formula, symmetry, method, result
magnesium cobalt germanide (MgCo6Ge6), "Immm, #71", r²SCAN, states at the Fermi level per eV per atom of its element (Co 3d) 0.44; states at the Fermi level per eV per atom of its element (Ge 4s) 0.014; states at the Fermi level per eV per atom of its element (Ge 4p) 0.14
Ba6Ge2I3Cl, C2/m, r2SCAN+rVV10, states at the Fermi level per eV per atom of its element (Ba 5d) 0.12; states at the Fermi level per eV per atom of its element (Ge 4s) 0.00; states at the Fermi level per eV per atom of its element (Ge 4p) 0.36; states at the Fermi level per eV per atom of its element (I 5p) 0.005; states at the Fermi level per eV per atom of its element (Cl 3p) 0.001
Hf-W-Zn compound Hf2WZn, "P4/mmm, #123", r²SCAN, states at the Fermi level per eV per atom of its element (Hf 5d) 0.71; states at the Fermi level per eV per atom of its element (W 5d) 0.77; states at the Fermi level per eV per atom of its element (Zn 3d) 0.018
Ag-Au-Ga compound Ag2Au2Ga3, "C2/m, #12", r²SCAN, states at the Fermi level per eV per atom of its element (Ag 4d) 0.037; states at the Fermi level per eV per atom of its element (Au 5d) 0.062; states at the Fermi level per eV per atom of its element (Ga 4s) 0.062; states at the Fermi level per eV per atom of its element (Ga 4p) 0.30
Ag-Au-Sn compound AgAu2Sn3, "Pnma, #62", r²SCAN, states at the Fermi level per eV per atom of its element (Ag 4d) 0.050; states at the Fermi level per eV per atom of its element (Au 5d) 0.089; states at the Fermi level per eV per atom of its element (Sn 5s) 0.075; states at the Fermi level per eV per atom of its element (Sn 5p) 0.42
La-Zn-Ga-Al compound La2ZnGa3Al4, "P-4m2, #115", r²SCAN, states at the Fermi level per eV per atom of its element (La 5d) 0.66; states at the Fermi level per eV per atom of its element (La 4f) 0.16; states at the Fermi level per eV per atom of its element (Zn 3d) 0.015; states at the Fermi level per eV per atom of its element (Ga 4s) 0.064; states at the Fermi level per eV per atom of its element (Ga 4p) 0.19; states at the Fermi level per eV per atom of its element (Al 3p) 0.22
W-Ni-Al compound WNi12Al3, "P4/mmm, #123", r²SCAN, states at the Fermi level per eV per atom of its element (W 5d) 0.43; states at the Fermi level per eV per atom of its element (Ni 3d) 0.38; states at the Fermi level per eV per atom of its element (Al 3p) 0.099
La2GeSi2, "Cmcm, #63", r²SCAN, states at the Fermi level per eV per atom of its element (La 5d) 0.62; states at the Fermi level per eV per atom of its element (La 4f) 0.11; states at the Fermi level per eV per atom of its element (Ge 4s) 0.052; states at the Fermi level per eV per atom of its element (Ge 4p) 0.31; states at the Fermi level per eV per atom of its element (Si 3p) 0.18
Fe3Pt4Ga, Pmmm, r²SCAN, states at the Fermi level per eV per atom of its element (Fe 3d) 0.75; states at the Fermi level per eV per atom of its element (Pt 5d) 0.18; states at the Fermi level per eV per atom of its element (Ga 4s) 0.071; states at the Fermi level per eV per atom of its element (Ga 4p) 0.20
Zr4InBiN2, P-6m2, r²SCAN, states at the Fermi level per eV per atom of its element (Zr 4d) 0.87; states at the Fermi level per eV per atom of its element (In 5s) 0.031; states at the Fermi level per eV per atom of its element (In 5p) 0.24; states at the Fermi level per eV per atom of its element (Bi 6s) 0.019; states at the Fermi level per eV per atom of its element (Bi 6p) 0.60; states at the Fermi level per eV per atom of its element (N 2p) 0.082
La-Rh-Ga-Sn compound La3RhGa3Sn2, "P-62m, #189", r²SCAN, states at the Fermi level per eV per atom of its element (Sn 5p) 0.14
magnesium hafnium antimonide (MgHfSb), "P4/nmm, #129", r²SCAN, states at the Fermi level per eV per atom of its element (Hf 5d) 0.57; states at the Fermi level per eV per atom of its element (Sb 5s) 0.002; states at the Fermi level per eV per atom of its element (Sb 5p) 0.061
yttrium zinc selenide (Y4ZnSe3), "Pm-3m, #221", r²SCAN, states at the Fermi level per eV per atom of its element (Y 4d) 0.65; states at the Fermi level per eV per atom of its element (Zn 3d) 0.012; states at the Fermi level per eV per atom of its element (Se 4p) 0.070
La-Rh-Bi compound La2RhBi4, "P-4m2, #115", r2SCAN+rVV10, states at the Fermi level per eV per atom of its element (La 5d) 0.68; states at the Fermi level per eV per atom of its element (La 4f) 0.11; states at the Fermi level per eV per atom of its element (Rh 4d) 1.36; states at the Fermi level per eV per atom of its element (Bi 6s) 0.022; states at the Fermi level per eV per atom of its element (Bi 6p) 0.64
yttrium magnesium rhodium germanide (Y2MgRh4Ge3), "P-4m2, #115", r²SCAN, states at the Fermi level per eV per atom of its element (Y 4d) 0.79; states at the Fermi level per eV per atom of its element (Rh 4d) 0.45; states at the Fermi level per eV per atom of its element (Ge 4s) 0.056; states at the Fermi level per eV per atom of its element (Ge 4p) 0.46
Hf-Cr-Co compound HfCrCo4, "F-43m, #216", r²SCAN, states at the Fermi level per eV per atom of its element (Hf 5d) 0.77; states at the Fermi level per eV per atom of its element (Cr 3d) 0.59; states at the Fermi level per eV per atom of its element (Co 3d) 1.37